Computed values

Formula & Space group & Method & Result \\
\hline
tetragonal Zr$_{2}$Ru$_{5}$InSi$_{2}$ & P4/mbm & DFT-r2SCAN & imaginary part of the interband dielectric function at 0.5 eV 25; imaginary part of the interband dielectric function at 0.75 eV 12; imaginary part of the interband dielectric function at 1 eV 10; imaginary part of the interband dielectric function at 1.25 eV 15; imaginary part of the interband dielectric function at 1.5 eV 22; imaginary part of the interband dielectric function at 2 eV 23 \\
cubic Ba$_{12}$In$_{3}$O$_{4}$ & Im$\bar{3}$ & r²SCAN+rVV10 & imaginary part of the interband dielectric function at 3 eV 5.2; imaginary part of the interband dielectric function at 5 eV 2.9 \\
Co3PdSe8 & C2/m & r²SCAN+rVV10 & imaginary part of the interband dielectric function at 3 eV 12; imaginary part of the interband dielectric function at 5 eV 5.4 \\
CaLa3Se4 & Pm-3m & r²SCAN+rVV10 & imaginary part of the interband dielectric function at 3 eV 1.0; imaginary part of the interband dielectric function at 5 eV 8.1 \\
orthorhombic tantalum monohydride (TaH) & Cccm & DFT-r2SCAN & imaginary part of the interband dielectric function at 3 eV 15; imaginary part of the interband dielectric function at 5 eV 13 \\
cubic ScRuZn$_{4}$ & F$\bar{4}$3m & DFT-r2SCAN & imaginary part of the interband dielectric function at 0.5 eV 15; imaginary part of the interband dielectric function at 0.75 eV 17; imaginary part of the interband dielectric function at 1 eV 13; imaginary part of the interband dielectric function at 1.25 eV 7.3; imaginary part of the interband dielectric function at 1.5 eV 9.3; imaginary part of the interband dielectric function at 2 eV 19 \\
TiMo2Cr & F-43m & DFT-r2SCAN & imaginary part of the interband dielectric function at 3 eV 26; imaginary part of the interband dielectric function at 5 eV 15 \\
cubic Sc$_{2}$RuAl & Fm$\bar{3}$m & DFT-r2SCAN & imaginary part of the interband dielectric function at 0.5 eV 24; imaginary part of the interband dielectric function at 0.75 eV 25; imaginary part of the interband dielectric function at 1 eV 25; imaginary part of the interband dielectric function at 1.25 eV 23; imaginary part of the interband dielectric function at 1.5 eV 14; imaginary part of the interband dielectric function at 2 eV 15 \\
orthorhombic Zr$_{3}$Pd$_{3}$In$_{2}$Al & Amm2 & DFT-r2SCAN & imaginary part of the interband dielectric function at 3 eV 14; imaginary part of the interband dielectric function at 5 eV 11 \\
tetragonal ScRhInAl$_{4}$ & P4/mmm & DFT-r2SCAN & imaginary part of the interband dielectric function at 3 eV 15; imaginary part of the interband dielectric function at 5 eV 9.9 \\
SrHf3As4 & P63/mmc & DFT-r2SCAN & imaginary part of the interband dielectric function at 0.5 eV 37; imaginary part of the interband dielectric function at 0.75 eV 36; imaginary part of the interband dielectric function at 1 eV 21; imaginary part of the interband dielectric function at 1.25 eV 13; imaginary part of the interband dielectric function at 1.5 eV 7.0; imaginary part of the interband dielectric function at 2 eV 9.7 \\
orthorhombic Zn$_{6}$InGa$_{6}$ & Immm & DFT-r2SCAN & imaginary part of the interband dielectric function at 0.5 eV 270; imaginary part of the interband dielectric function at 0.75 eV 168; imaginary part of the interband dielectric function at 1 eV 102; imaginary part of the interband dielectric function at 1.25 eV 66; imaginary part of the interband dielectric function at 1.5 eV 43; imaginary part of the interband dielectric function at 2 eV 24 \\
monoclinic La$_{5}$Pd$_{5}$Au$_{2}$ & C2/m & DFT-r2SCAN & imaginary part of the interband dielectric function at 3 eV 12; imaginary part of the interband dielectric function at 5 eV 7.1 \\
rhombohedral Sc$_{4}$Ag$_{3}$In & R$\bar{3}$m & DFT-r2SCAN & imaginary part of the interband dielectric function at 0.5 eV 25; imaginary part of the interband dielectric function at 0.75 eV 9.3; imaginary part of the interband dielectric function at 1 eV 9.7; imaginary part of the interband dielectric function at 1.25 eV 12; imaginary part of the interband dielectric function at 1.5 eV 11; imaginary part of the interband dielectric function at 2 eV 11 \\
SrIn4Ga & Cmcm & DFT-r2SCAN & imaginary part of the interband dielectric function at 0.5 eV 137; imaginary part of the interband dielectric function at 0.75 eV 96; imaginary part of the interband dielectric function at 1 eV 62; imaginary part of the interband dielectric function at 1.25 eV 46; imaginary part of the interband dielectric function at 1.5 eV 40; imaginary part of the interband dielectric function at 2 eV 25 \\
hexagonal CaMgIn$_{6}$ & P$\bar{6}$m2 & DFT-r2SCAN & imaginary part of the interband dielectric function at 3 eV 5.5; imaginary part of the interband dielectric function at 5 eV 2.3 \\
orthorhombic Ni$_{5}$Al & Cmmm & DFT-r2SCAN & imaginary part of the interband dielectric function at 0.5 eV 82; imaginary part of the interband dielectric function at 0.75 eV 62; imaginary part of the interband dielectric function at 1 eV 52; imaginary part of the interband dielectric function at 1.25 eV 40; imaginary part of the interband dielectric function at 1.5 eV 31; imaginary part of the interband dielectric function at 2 eV 22 \\
PdPt2Al2 & P4/mbm & DFT-r2SCAN & imaginary part of the interband dielectric function at 3 eV 9.5; imaginary part of the interband dielectric function at 5 eV 6.6 \\
L12 LuAl3 & Pm-3m & DFT-r2SCAN & imaginary part of the interband dielectric function at 0.5 eV 4.5; imaginary part of the interband dielectric function at 0.75 eV 6.9; imaginary part of the interband dielectric function at 1 eV 12; imaginary part of the interband dielectric function at 1.25 eV 16; imaginary part of the interband dielectric function at 1.5 eV 16; imaginary part of the interband dielectric function at 2 eV 34 \\
tetragonal AcIrAsO & P4/nmm & DFT-r2SCAN & imaginary part of the interband dielectric function at 3 eV 5.7; imaginary part of the interband dielectric function at 5 eV 5.8 \\
Hf6CN & P-31c & DFT-r2SCAN & imaginary part of the interband dielectric function at 0.5 eV 51; imaginary part of the interband dielectric function at 0.75 eV 43; imaginary part of the interband dielectric function at 1 eV 30; imaginary part of the interband dielectric function at 1.25 eV 21; imaginary part of the interband dielectric function at 1.5 eV 20; imaginary part of the interband dielectric function at 2 eV 18 \\
tetragonal RhAuSn$_{4}$ & P4/mmm & DFT-r2SCAN & imaginary part of the interband dielectric function at 3 eV 16; imaginary part of the interband dielectric function at 5 eV 6.7 \\
Sc2Ir2Ga3Ge & Cm & DFT-r2SCAN & imaginary part of the interband dielectric function at 0.5 eV 45; imaginary part of the interband dielectric function at 0.75 eV 33; imaginary part of the interband dielectric function at 1 eV 27; imaginary part of the interband dielectric function at 1.25 eV 22; imaginary part of the interband dielectric function at 1.5 eV 19; imaginary part of the interband dielectric function at 2 eV 17 \\
tetragonal HfPtAg & P4/nmm & DFT-r2SCAN & imaginary part of the interband dielectric function at 3 eV 16; imaginary part of the interband dielectric function at 5 eV 14 \\